DFT results

Sr$_{3}$LaTa$_{3}$O$_{12}$ [R3m, no. 160] | r²SCAN | largest purely electronic Pockels coefficient r$_{el}$: 0.37 pm/V